Ga₅InTe₃Se₃ [Cm] was studied in r2SCAN+D3(BJ), where its unit cell volume (Z = 2) equals 685.0 Å³.
Sn₂ZnBeAs₄ [I4̄] was studied in r2SCAN meta-GGA, where its unit cell volume (16 atoms) equals 379.8 Å³.
TaP [P6̄m2] was studied in r2SCAN+SOC, where its unit cell volume (2 atoms) equals 31.53 Å³.
MoTiW₂O₈ [Cm] was studied in MACE-MPA-0 (machine-learned potential) (remark: doubtful: it relaxed to a cell whose proportions differ from the given one's by over 8%), where its unit cell volume equals 324.1 Å³ and its number of formula units Z equals 2.
Within MACE-MPA-0 (machine-learned potential), Sc₂O₃ [R3̄c] is found to have a unit cell volume (hexagonal axes, Z = 6) of 358.6 Å³ and a volume per atom of 11.95 Å³.
LiCs₃Ge₄ [Pnma] was studied in r2SCAN meta-GGA, where its unit cell volume equals 1132 Å³ and its number of formula units Z equals 4.
Within r2SCAN meta-GGA, Sn₃In₄ [R3̄m] is found to have a unit cell volume (hexagonal axes) of 563.6 Å³ and a number of formula units Z of 3.
V₃W₂C₅ [I4̄m2] was studied in PET-MAD-S 1.6 (machine-learned potential), where its unit cell volume equals 240.2 Å³, its number of atoms in the cell equals 20 and its volume per atom equals 12.01 Å³.
RuFe2Co3 [P4/mmm] was studied in PET-OMat-S (machine-learned potential), where its unit cell volume (6 atoms) equals 70.66 Å³ and its volume per atom equals 11.78 Å³.
Ni4CuAgAl6 [C2/m] was studied in r2SCAN meta-GGA, where its unit cell volume equals 302.8 Å³ and its number of formula units Z equals 2.
Within DFT (PBEsol), CoMgK₂H₆ [P3̄m1] is found to have a unit cell volume of 137.1 Å³, a number of formula units Z of 1 and a volume per atom of 13.71 Å³.
BaH2 [Fm-3m] was studied in PBE+U, where its unit cell volume (Z = 4) equals 257.0 Å³.